Calculations on Na3Bi2 (C2/c, no. 15) with PET-OMAD-S (machine-learned potential) yield a conventional cell volume of 601.8 Å³ and a number of formula units Z of 4.
Calculations on Ra2MnTiO5 (Ima2) with r2SCAN+U yield a conventional cell volume of 565.9 Å³, a number of formula units Z of 4 and a volume per atom of 15.72 Å³.
Calculations on Ba16Sr7HgU8O48 (I4/mmm, no. 139) with HSE yield a conventional cell volume of 2810 Å³, a number of formula units Z of 2 and a volume per atom of 17.56 Å³.
With r²SCAN, we obtain for Lu4Cu3ZnSn4 (P6_3/mmc, no. 194) a conventional cell volume of 1030 Å³ and a number of atoms in the cell of 48.
With HSE, we obtain for SmIn5Al6O18 (Pmc2_1, no. 26) a conventional cell volume (60 atoms) of 592.2 Å³.
Calculations on LiScNiSi (F-43m, no. 216) with rev-vdW-DF2 yield a conventional cell volume of 210.3 Å³ and a number of atoms in the cell of 16.
Calculations on IrRh2Ga3 (P4/mmm, no. 123) with HSE12s yield a conventional cell volume (6 atoms) of 80.82 Å³ and a volume per atom of 13.47 Å³.
Calculations on Fr2Au6Se3S (Cm) with GGA-PBEsol yield a conventional cell volume of 723.1 Å³ and a number of atoms in the cell of 24.
With HSE, we obtain for Cu2ZnSnSe3S (Cm, no. 8) a conventional cell volume of 361.1 Å³ and a number of atoms in the cell of 16.
Calculations on Cd3TeO6 (R-3, no. 148) with r²SCAN yield a conventional cell volume (hexagonal axes, 60 atoms) of 812.4 Å³.
Calculations on Ag2Zn3Al3 (R32, no. 155) with r²SCAN yield a conventional cell volume (hexagonal axes, Z = 3) of 378.7 Å³.
Calculations on La6In2ON (Fm-3m, no. 225) with r2SCAN+rVV10 yield a conventional cell volume of 1054 Å³ and a number of formula units Z of 4.
With GGA-PBEsol, we obtain for LiBiO3 (R3c, no. 161) a conventional cell volume (hexagonal axes) of 349.1 Å³ and a number of atoms in the cell of 30.
Calculations on Pd (Fm-3m) with revTPSS yield a conventional cell volume of 58.37 Å³ and a number of atoms in the cell of 4.
With PBEsol+D3, we obtain for gamma′-GaSe a conventional cell volume (hexagonal axes) of 285.5 Å³ and a number of atoms in the cell of 12.
With BLYP, we obtain for Ti6SiAs (Pm-3, no. 200) a conventional cell volume of 130.7 Å³, a number of formula units Z of 1 and a volume per atom of 16.34 Å³.
With GGA-PBEsol, we obtain for Cu3Nb2O8 (P-1, no. 2) (remark: not the ground state) a conventional cell volume of 148.5 Å³ and a number of atoms in the cell of 13.
With r²SCAN, we obtain for K4Li2Ba3Mg3H18 (P-3m1, no. 164) a conventional cell volume (30 atoms) of 446.1 Å³.
With AM05, we obtain for B19 WIr a conventional cell volume of 58.20 Å³, a number of atoms in the cell of 4 and a volume per atom of 14.55 Å³.
With SCAN, we obtain for In5ScN6 (P31m, no. 157) a conventional cell volume of 184.8 Å³, a number of formula units Z of 1 and a volume per atom of 15.40 Å³.
Calculations on Cd2SnSe3S (P1) with GGA-PBEsol yield a conventional cell volume of 188.9 Å³ and a number of formula units Z of 1.
With GGA-PBEsol, we obtain for Li3Fe3TeO8 (R-3m, no. 166) a conventional cell volume (hexagonal axes) of 463.5 Å³, a number of atoms in the cell of 45 and a volume per atom of 10.30 Å³.
With r²SCAN, we obtain for CaSn2Pb2S5 (Imm2, no. 44) a conventional cell volume of 506.4 Å³ and a number of formula units Z of 2.
Calculations on HfZr5N5 (C2/m, no. 12) with r²SCAN yield a conventional cell volume of 287.8 Å³ and a number of formula units Z of 2.